Computed values

crystal & space group & functional & result \\
\hline
Mo2Ru3 & P3m1 & r2SCAN meta-GGA & volume of the conventional unit cell 144.2 Å³; number of formula units Z 2 \\
WNb$_3$O$_8$ & #221 & r2SCAN+SOC & volume of the conventional unit cell 121.7 Å³; number of atoms in the cell 12; volume per atom 10.14 Å³ \\